First-principles data

- Ti4MoWC4 [Pm, no. 6]: DFT (PBEsol) unit-cell volume 113.8 Å³, number of formula units Z 1
- SrAg12 [I4/mmm, no. 139]: DFT (r2SCAN) unit-cell volume (Z = 2) 503.9 Å³
- YSc2N3 [P21/m, no. 11]: r²SCAN+SOC unit-cell volume (Z = 2) 149.8 Å³
- CsHICl [P4/mbm, no. 127]: r²SCAN+rVV10 unit-cell volume (Z = 4) 557.4 Å³, volume per atom 34.84 Å³
- RhGe [Pnma, no. 62]: BEEF-vdW unit-cell volume 125.4 Å³, number of formula units Z 4
- Ba3Zn2Sn2Pb2 [Cm]: DFT (r2SCAN) unit-cell volume 608.9 Å³, number of formula units Z 2
- Sr3Ti2SnO9 [P4/mmm, no. 123]: DFT (PBEsol) unit-cell volume (15 atoms) 185.6 Å³
- NiTi4Te8 [P3m1, no. 156]: DFT (r2SCAN) unit-cell volume 337.6 Å³, number of atoms in the cell 13, volume per atom 25.97 Å³
- Cs2Mn2ZnAlAs4 [C222, no. 21]: DFT (r2SCAN) unit-cell volume (20 atoms) 533.0 Å³
- RbKNb2O6 [R3m, no. 160]: r²SCAN+D3(BJ)-ATM unit-cell volume (hexagonal axes) 397.1 Å³, number of formula units Z 3, volume per atom 13.24 Å³
- Ag6GeWS8 [Pm, no. 6]: DFT (PBEsol) unit-cell volume (16 atoms) 349.6 Å³
- CaTiIrAl [P4/nmm, no. 129]: DFT (PBEsol) unit-cell volume (Z = 2) 135.8 Å³